Calculated properties

Bi16O16(CO3)(SO3)7 in P1 was studied in hybrid DFT (HSE06), where its unit-cell volume equals 933.8 Å³, its number of atoms in the cell equals 64 and its volume per atom equals 14.59 Å³.
Within DFT (LDA), Mg2HgBN3 in I4/mmm is found to have a volume of the unit cell (28 atoms) of 329.0 Å³.
Within PET-OMat-S (machine-learned potential), hexagonal WO3 in P6/mmm is found to have a volume of the unit cell of 187.8 Å³, a number of formula units Z of 3 and a volume per atom of 15.65 Å³.
B2 MnPd was studied in DFT (r2SCAN) (remark: not the ground state), where its volume of the unit cell (2 atoms) equals 30.14 Å³.